r2SCAN run on PuMgNi2As2 [P-3m1] finished: net moment per formula unit = 0.00 μB